Computed values

| Crystal | Space group | Method | Result |
|---|---|---|---|
| cubic urania | - | rVV10 | cell volume (Z = 4) 164.9 Å³ |
| triclinic Hf2TeSeS8 | No. 2 | rVV10 | volume of the unit cell 279.5 Å³; number of atoms in the cell 12; volume per atom 23.29 Å³ |
| trigonal InAlSb2 | No. 156 | SCAN | unit cell volume 127.6 Å³; number of formula units Z 1 |
| rhombohedral LaCuSO | No. 160 | MACE-MPA-0 (machine-learned potential) | volume of the conventional unit cell (hexagonal axes) 275.3 Å³; number of formula units Z 3 |
| tetragonal Ta2Nb4Mo5W | No. 139 | r2SCAN meta-GGA | unit cell volume 400.3 Å³; number of atoms in the cell 24; volume per atom 16.68 Å³ |
| cubic plutonium monotelluride | No. 221 | r2SCAN meta-GGA | conventional cell volume (Z = 1) 55.74 Å³; volume per atom 27.87 Å³ |
| triclinic CoAl6 | No. 2 | MACE-MPA-0 (machine-learned potential) | unit cell volume 106.6 Å³; number of atoms in the cell 7 |
| rhombohedral Mn4Rh4IrSb | No. 160 | r²SCAN+rVV10 | unit cell volume (hexagonal axes) 431.4 Å³; number of formula units Z 3 |
| monoclinic lithium orthotantalate | No. 13 | r2SCAN meta-GGA | volume of the conventional unit cell 446.4 Å³; number of formula units Z 6; volume per atom 9.300 Å³ |
| monoclinic Ba3SrGe2Te8 | No. 6 | WC | cell volume V (14 atoms) 505.1 Å³ |
| orthorhombic barium triselenide | No. 41 | r2SCAN meta-GGA | conventional cell volume (16 atoms) 522.7 Å³ |
| orthorhombic B4P3N | No. 44 | r²SCAN+rVV10 | unit cell volume (16 atoms) 234.8 Å³ |